DFT results

| formula | symmetry | theory | cell volume (8 atoms) [Å³] | volume per atom [Å³] |
|---|---|---|---|---|
| CaY2HfP4 | P2/m, No. 10 | r²SCAN | 173.8 | 21.72 |